DFT results

[r²SCAN+rVV10] In3AgP2Te2 in P-4m2: heat capacity at constant volume (50 K) = 81.6 J/(mol K), heat capacity at constant volume (100 K) = 134.4 J/(mol K), heat capacity at constant volume (200 K) = 175.2 J/(mol K), heat capacity at constant volume (298 K) = 188.0 J/(mol K), heat capacity at constant volume (600 K) = 196.8 J/(mol K), heat capacity at constant volume (1000 K) = 198.4 J/(mol K)
[r²SCAN, quasi-harmonic to first order, at constant pressure, with the electrons' part, if any] AlCrVGe in F-43m: heat capacity at constant pressure at 300 K (r2SCAN) = 95.6 J/(mol K)
[PBEsol+DMFT] Fe2CuS3 in Pnma, (010) facet, thickness t = 9.6 Å: γ = 17.130 mJ/(mol K²)
[r2SCAN] Ru2CaBa3O9 in P-3m1: heat capacity at constant volume (50 K) = 63 J/(mol K), heat capacity at constant volume (100 K) = 148 J/(mol K), heat capacity at constant volume (200 K) = 253 J/(mol K), heat capacity at constant volume (298 K) = 304 J/(mol K), heat capacity at constant volume (600 K) = 352 J/(mol K), heat capacity at constant volume (1000 K) = 366 J/(mol K)
[r²SCAN+U] CuBiTeO6 in P4_2nm: distance to the convex hull = 101 meV atom⁻¹, DOS(EF) = 0.16 per eV per atom, bare linear specific-heat coefficient γb = 3.33 mJ/(mol K²), density = 7.41 g/cm3, formation energy per atom including spin-orbit coupling = -0.957 eV per atom
[r2SCAN] TaNi5Zn4 in P4/mmm: distance to the convex hull = 34 meV atom⁻¹, cohesion energy = 3.95 eV per atom, DOS(EF) = 0.42 per eV per atom, bare linear specific-heat coefficient γb = 10.0 mJ/(mol K²), density = 10.13 g/cm3, formation energy per atom including spin-orbit coupling = -0.239 eV per atom
[r2SCAN] WNb2Sc3C6 in C2/m: distance to the convex hull = 0.0 meV atom⁻¹, cohesion energy = 7.22 eV per atom, DOS(EF) = 0.20 per eV per atom, bare linear specific-heat coefficient γb = 5.6 mJ/(mol K²), density = 6.92 g/cm3, formation energy per atom including spin-orbit coupling = -0.664 eV per atom
[r2SCAN] URhS3 in Pnma: distance to the convex hull = 25 meV atom⁻¹, cohesion energy = 5.27 eV per atom, DOS(EF) = 0.43 per eV per atom, bare linear specific-heat coefficient γb = 5.05 mJ/(mol K²), density = 7.77 g/cm3, formation energy per atom including spin-orbit coupling = -1.308 eV per atom